Simulation summary

Within DFT (r2SCAN), ScNiZn in Cmcm, No. 63 is found to have a volume of the conventional unit cell of 183.1 Å³ and a number of atoms in the cell of 12.
Within DFT (r2SCAN), NiSnSb in Pmn2_1, No. 31 is found to have a unit cell volume (6 atoms) of 124.9 Å³ and a volume per atom of 20.82 Å³.
Within SOGGA, RbYS2 in P63/mmc is found to have a unit-cell volume of 209.0 Å³, a number of atoms in the cell of 8 and a volume per atom of 26.13 Å³.
Within DFT (r2SCAN), Na2LiMoF6 in Fm-3m is found to have a unit-cell volume of 503.6 Å³, a number of formula units Z of 4 and a volume per atom of 12.59 Å³.
Within SevenNet-l3i5 (machine-learned potential), ilmenite AgBiO3 is found to have a volume of the conventional unit cell (hexagonal axes) of 461.5 Å³, a number of atoms in the cell of 30 and a volume per atom of 15.38 Å³.
Mn2O3 in Pbcn, No. 60 was studied in r2SCAN+rVV10, where its volume of the conventional unit cell equals 195.4 Å³, its number of formula units Z equals 4 and its volume per atom equals 9.770 Å³.
Ba2NiReO6 in Fm-3m was studied in DFT (r2SCAN), where its unit-cell volume equals 520.8 Å³ and its number of formula units Z equals 4.
Within hybrid DFT (HSE06), La4(BH4)2(BO3)3(OH) in C2, No. 5 is found to have a cell volume V (56 atoms) of 633.4 Å³ and a volume per atom of 11.31 Å³.